We ran r2SCAN+rVV10 on orthorhombic CuScGeTe3 (Cmcm, #63) and found that its unit-cell volume (24 atoms) is 625.2 Å³ and its volume per atom is 26.05 Å³.